Q: What does r²SCAN+rVV10 give for PbBOF₃ (P2₁/c, #14)?
A: The energy separation between the two highest valence bands is 0.00 eV.

Q: What does r²SCAN+rVV10 give for C10H9Cl4N3Pt (P21/m)?
A: The energy separation between the two highest valence bands is 0.38 eV.

Q: What does r²SCAN+rVV10 give for rubidium potassium platinum phosphide (RbKPtP₂) (Cmcm, #63)?
A: The energy separation between the two highest valence bands is 1.03 eV.

Task: estimate the r²SCAN+rVV10 result for C₂₂H₂₄S₂ (P1̄, #2).
Answer: energy separation between the two highest valence bands 0.51 eV